Calculations on Pnma YCrO3(001) on Fd-3m Si(110) with r²SCAN+rVV10 yield a work of separation of 2.18 J/m², a shortest distance across of 1.75 Å and an interface dipole of -1.75 eV.

Calculations on ScPdP (P31m) with OFR2 yield a density of states within about 0.4 eV of the Fermi level of 0.226 states/eV per atom.

Calculations on InP(001) contacted by Pt2Ga3 with r²SCAN with HSE06 band edges (remark: this method failed its lab check) yield an electron barrier of 0.49 eV and a hole barrier of 0.84 eV.

Calculations on Mg2 Zn3 (Cmce, no. 64) with r2SCAN meta-GGA yield a field gradient Vzz (Mg) of -0.53 ×10²¹ V/m², a field gradient's asymmetry (Mg) of 0.98, a quadrupole coupling size (Mg) of 2.56 MHz and a highest NQR line (Mg) of 0.679 MHz.

With r²SCAN+U, we obtain for Ba1 Cu1 O2 (P4/mmm, no. 123) a nearest neighbours (Cu–O) of 1.99 Å and a nearest neighbours (Ba–O) of 2.76 Å.

Calculations on HfZr3 (P63/mmc) with r²SCAN with the coupling to phonons yield a Sommerfeld coefficient γ in r2SCAN of 8.98 mJ/(mol K²).

Calculations on V2C (Pnma) with r2SCAN meta-GGA yield a plasma frequency of 2.01 eV, a rms Fermi velocity of 2.49 ×10⁵ m/s, a resistivity times mean free path of 32.9 ×10⁻¹⁶ Ω m², a lowest plasma frequency of 1.96 eV, a highest plasma frequency of 2.04 eV and a resistivity times mean free path along best axis of 30.7 ×10⁻¹⁶ Ω m².

Calculations on Cs1 O6 Os1 Ru1 (Imma, no. 74) with r2SCAN meta-GGA yield a mean Bader basin volume (Cs) of 34.1 Å³, a mean Bader basin volume (Ru) of 10.0 Å³, a mean Bader basin volume (Os) of 9.7 Å³ and a mean Bader basin volume (O) of 12.8 Å³.

With HSE06 hybrid DFT, we obtain for the (10-1) surface of NaAuS4O14 (P21/c) (ending in half a plane of O over O, S, 2 O, half a plane of O, S, half a plane of O, O, O, NaAu, O, S, O, O, 2 O, half a plane of O and S, from the bulk band edges) a surface ionization energy of 10.27 eV.

With r²SCAN+rVV10, we obtain for In2 Mg3 S6 (R3, no. 146) (for T = 300 K) a cubic forces at classical thermal displacements percent of harmonic of 21, a four phonon percent of heat carrying phonons scattering of 8 and a tunnelling percent of conductivity of 3.

Calculations on holes in ZrSiO4 (I41/amd) with HSE06 + spin-orbit coupling yield a highest power factor over relaxation time (300 K) of 11 ×10¹⁰ W/(m K² s), a highest power factor over relaxation time (600 K) of 40 ×10¹⁰ W/(m K² s) and a highest power factor over relaxation time (900 K) of 63 ×10¹⁰ W/(m K² s).

Calculations on the In2 P1 Sb1(110) surface (I-42d, no. 122) (6.6 Å slab) with r2SCAN meta-GGA yield a surface electron affinity of 4.45 eV.

With r²SCAN+rVV10, we obtain for As10 Cs13 In6 Nb2 (P-1, no. 2) an effective density of valence states at 300 K of 1.6e+20 per cm³, a distance to the next valence band of its spin of 0.93 eV and a distance to the valence top of the other spin of 0.98 eV.

With the RPA on the rivals' mixture (on r²SCAN's orbitals), we obtain for BaAgIn4 (Cmcm) an energy above the rivals' mixture by the RPA of 36 meV per atom.

Calculations on the Cd7 Zr1(100) surface (Fm-3m, no. 225) with r2SCAN meta-GGA yield a work function of 3.93 eV.

Calculations on Ba2GdRuO6 (Fm-3m) with r2SCAN meta-GGA yield a mean Bader charge (Ba) of 1.59 e, a mean Bader charge (Gd) of 2.09 e, a mean Bader charge (Ru) of 2.15 e and a mean Bader charge (O) of -1.24 e.